DFT results

Compound; Symmetry; Theory; Remark; Result
HfSn3S8; R-3m; DFT-PBEsol; -; unit cell volume (hexagonal axes, Z = 3) 827.0 Å³
rhombohedral VHfTi2N4; No. 160; DFT-r2SCAN; -; "volume of the conventional unit cell (hexagonal axes) 236.2 Å³; number of formula units Z 3; volume per atom 9.842 Å³"
rhombohedral PbSn2Si; No. 160; DFT-r2SCAN; -; "conventional cell volume (hexagonal axes) 392.2 Å³; number of formula units Z 3"
cubic IrNaCs2O6; No. 225; MACE-MPA-0 (machine-learned potential); -; unit cell volume (40 atoms) 696.0 Å³
hexagonal chromium diphosphide; No. 191; PET-OMat-S (machine-learned potential); not the ground state; "unit-cell volume 39.88 Å³; number of atoms in the cell 3"
monoclinic Ga4In3AlP6Sb2; No. 6; DFT-PBEsol; -; unit cell volume (16 atoms) 386.3 Å³
Ag7In; Fm-3m; DFT-r2SCAN; -; "unit cell volume 569.5 Å³; number of atoms in the cell 32"
orthorhombic CdAsP; No. 24; DFT-r2SCAN; -; unit-cell volume (Z = 4) 285.8 Å³
inverse spinel magnesium orthostannate; No. 74; AM05; -; "volume of the conventional unit cell 334.9 Å³; number of formula units Z 4; volume per atom 11.96 Å³"
hexagonal Ir3UB2; No. 191; DFT-r2SCAN; -; "conventional cell volume 81.18 Å³; number of atoms in the cell 6"
orthorhombic CuSbS; No. 62; r2SCAN+rVV10; -; "unit cell volume (Z = 4) 265.8 Å³; volume per atom 22.15 Å³"
W3Ga; Pm-3n; DFT (LDA); -; unit cell volume (8 atoms) 118.7 Å³